Task: estimate the r2SCAN with HSE06 band edges result for the La_{Ca} defect in CaFe2O4-type CaCo2O4 (at the allowed chemical potentials that minimize its formation energy) (remark: further charges may be stable).
Answer: formation energy (E_F = E_g/2) 1.34 eV

Q: What does HSE06 + spin-orbit coupling give for Sr2Bi2O2Se3 in C2/m?
A: The undoped Seebeck coefficient at 600 K is 125 μV K⁻¹ and the undoped Seebeck coefficient at 900 K is 133 μV K⁻¹.

Task: estimate the r2SCAN+U result for Cr3Nb(PO4)6 in R3.
Answer: opposite-spin valence band edge below the VBM 0.54 eV and spin splitting between the conduction band edges 2.30 eV

Q: What does PBEsol give for Sc2Te in I4/mmm (ε_biax = -1.5% in the (001) plane)?
A: The frequency of the lowest Γ-point optical mode (negative values denote imaginary frequencies) is 89.70 cm^-1.

Q: What does r2SCAN+rVV10 give for amorphous Te-Sb-Ge (36 at.% Sb and 17 at.% Ge, balance Te) (remark: a learned potential made the glass)?
A: The mass per unit volume is 5.818 g cm⁻³, the Young's modulus is 25.495 GPa, the average CN is 2.856, the avg. bond length is 2.827 Å and the formation energy is 0.046 eV/atom.

Q: What does r2SCAN+rVV10 give for Fm-3m Au(111) on P63/mmc K3Bi(0001)?
A: The shortest interatomic distance across the interface is 2.83 Å and the dipole potential step across the interface is 3.57 eV.

Q: What does HSE06 give for the (V_{Hf} + Ta_{Hf}) complex in HfZrO4 in Pc (atomically ordered alloy) (remark: the host may rearrange around Ta_Hf–v_Hf(0); v_Hf(0) can rearrange into a lower defect; the host may rearrange around v_Hf(0); v_Hf can rearrange into a lower defect)?
A: The pair binding energy for neutral pair from neutral constituents (energy cost of separating the pair) is 3.49 eV.

Q: What does r2SCAN give for Sc4As3S in Cmmm?
A: The absorption cross section per particle volume (C_abs/V) for a small sphere immersed in water, 400 to 700 nm is 12 μm²/μm³ and the absorption cross section per particle volume (C_abs/V) for a small sphere immersed in water, 700 to 1350 nm is 8.2 μm²/μm³.

Task: estimate the PBEsol result for MgY3Ag4 in P4/mmm.
Answer: D(E) averaged from about 0.4 eV below to about 0.4 eV above E_F 0.743 states/eV per atom

Task: estimate the r2SCAN result for CdBe2Se3 in Fdd2.
Answer: largest linear electro-optic coefficient 1.36 pm/V, max. electro-optic FOM (n³r) 19.7 pm/V and highest n³r normalized by the relative permittivity in the field direction 2.22 pm/V

Task: estimate the r2SCAN result for TiCo3B2 in P6/mmm.
Answer: formation energy -0.37 eV/atom

Task: estimate the r2SCAN result for LuScRh2 in Fm-3m.
Answer: formation energy -1.03 eV/atom

Task: estimate the r2SCAN result for GdTiSbO6 in P312.
Answer: cell volume per atom 12.8 Å3/atom

Q: What does r2SCAN give for NaNd2OsO6 in P2_1/c?
A: The rms displacement of Na along the a axis at 298 K is 0.087 Å, the b-axis RMS displacement of Na at 298 K is 0.085 Å, the root-mean-square displacement of sodium along the c axis at 298 K is 0.082 Å, the rms displacement of Nd along the a axis at 298 K is 0.077 Å, the b-axis RMS displacement of Nd at 298 K is 0.068 Å and the root-mean-square displacement of neodymium along the c axis at 298 K is 0.077 Å.

Q: What does r2SCAN give for AuSnSb in P4_222?
A: The cell volume per atom is 26.0 Å3/atom.

Q: What does r2SCAN give for KAlO2 in Pbca?
A: The computed VBM–CBM gap is 4.92 eV.